{"compound": "yttrium oxytungstate", "space_group": "No. 121", "method": "G₀W₀@r²SCAN, before the exciton", "calculated band gap by G0W0, before the exciton [eV]": 6.48}